Simulation summary

Crystal	Space group	Case	Theory	Remark	Result
orthopyroxene magnesium metagermanate	-	Mg-site Li (Li<sub>Mg</sub>), Wyckoff position 8c at (0.16, 0.12, 0.51)	r²SCAN with HSE06 band edges	further charges may be stable	unpaired electron count at charge 0 1; unpaired electron count at charge -1 0.00
Pt<sub>2</sub>ZrCaAs<sub>2</sub>	P6<sub>3</sub>/mmc, #194	-	r²SCAN	-	density of states at the Fermi energy 0.38 per eV per atom
NpAg<sub>2</sub>KBr<sub>8</sub>	P-1, #2	-	r²SCAN+rVV10	-	effective electron mass along a direction 3° from [010] 0.23 m_0; effective electron mass at 6° to the [111] direction 9.2 m_0
monoclinic zirconia	P2<sub>1</sub>/c, #14	defect pair of O-site C and Zr-site Ge (C<sub>O</sub>–Ge<sub>Zr</sub>)	r²SCAN	some electrons of C_O–Ge_Zr(-4) may be the host's own	ε(-2/-4) − E<sub>v</sub> 4.11 eV
Bi2NiZrO6	P21/c	-	r²SCAN+U	-	average on-site force constant of Bi 173 N/m; average on-site force constant of Ni 154 N/m; average on-site force constant of Zr 312 N/m; average on-site force constant of O 141 N/m
BaRu4B4	P42/n	-	r²SCAN	-	volume per atom 13.1 Å3/atom
LiLaC<sub>2</sub>O<sub>6</sub>	C2/c, #15	600 K	r²SCAN	-	phonon frequency at which cumulative κ<sub>lat</sub> reaches 50% of the total 59 1/cm; phonon frequency at which cumulative κ<sub>lat</sub> reaches 90% of the total 228 1/cm
YSrF<sub>5</sub>	C2/c, #15	-	r²SCAN with HSE06 band edges	only lower bounds	p-type pinning level above the valence band edge 0.81 eV; n-type doping limit below the CBM 1.03 eV
GaIrTh	P-62m, #189	-	r²SCAN	-	R(450 nm) 50 %; R(550 nm) 46 %; R(633 nm) 52 %; R(650 nm) 53 %
Tc<sub>4</sub>YSi<sub>2</sub>	Cmmm, #65	-	GGA-PBEsol	-	E<sub>form</sub> -0.55 eV per atom
C<sub>3</sub>H<sub>10</sub>CuO<sub>8</sub>	P-1, #2	-	r²SCAN+rVV10	-	J<sub>s</sub> 0.064 T
periclase (magnesium oxide)	-	magnesium–oxygen divacancy (V<sub>Mg</sub>–V<sub>O</sub>)	HSE	-	binding energy E<sub>b</sub> for (V<sub>Mg</sub>-V<sub>O</sub>)<sup>+1</sup> from V<sub>Mg</sub><sup>-1</sup> + V<sub>O</sub><sup>+2</sup> (isolated defects minus complex) 2.00 eV; binding energy E<sub>b</sub> for (V<sub>Mg</sub>-V<sub>O</sub>)<sup>0</sup> from V<sub>Mg</sub><sup>-2</sup> + V<sub>O</sub><sup>+2</sup> (isolated defects minus complex) 2.60 eV; binding energy E<sub>b</sub> for (V<sub>Mg</sub>-V<sub>O</sub>)<sup>-1</sup> from V<sub>Mg</sub><sup>-2</sup> + V<sub>O</sub><sup>+1</sup> (isolated defects minus complex) 1.35 eV; binding energy E<sub>b</sub> for (V<sub>Mg</sub>-V<sub>O</sub>)<sup>-2</sup> from V<sub>Mg</sub><sup>-2</sup> + V<sub>O</sub><sup>0</sup> (isolated defects minus complex) 0.12 eV
AgNO<sub>3</sub> (silver nitrate)	R3c, #161	Ag-site Li (Li<sub>Ag</sub>), equilibrated with the crystal's decomposition phases	r²SCAN with HSE06 band edges	-	E<sub>form</sub> at the VBM (q = 0) 0.19 eV
KTlHgSe2	Pccm	-	r²SCAN+rVV10 shifted to the HSE06 gap	-	calculated absorption edge offset above E<sub>g</sub> 0.44 eV; photon energy at which the direct absorption coefficient reaches 10 μm⁻¹ 3.78 eV; direct contribution to the absorption coefficient at 589 nm 0.00 per μm; ideal solar conversion efficiency of a 0.5 micron thick PV cell without phonon-assisted absorption 11.1 %
MgV<sub>2</sub>O<sub>6</sub> (magnesium metavanadate)	C2/c, #15	(11-1) facet, outermost layer O, subsurface V	r²SCAN	-	offset of occupied surface levels above the VB edge 0.64 eV; half the trace of the surface stress tensor (tensile positive) -0.3 N/m
Pt<sub>2</sub>Nb<sub>5</sub>	I4/mmm, #139	-	r²SCAN	-	bulk modulus B 199 GPa